When α-SrHfSe3 is calculated with the study of doping limits (r2SCAN+rVV10, against HSE06's band edges), the p-type doping limit above the valence-band top is 0.02 eV and the n-type doping limit below the conduction-band bottom is -0.32 eV.